Simulation summary

1. Ni$_{12}$Yb$_2$P$_7$ in P$\bar{6}$, No. 174: r2SCAN+rVV10 Ni spin magnetic moment m$_s$ 0.00 μB